DFT results

With r2SCAN, we obtain for Li₂ScInO₄ (space group P2/m) an effective electron mass at 6° to the c direction of 0.38 m0, an electron effective mass along [010] of 0.44 m0 and a conduction-band effective mass 6° off the bc-plane normal of 0.73 m0.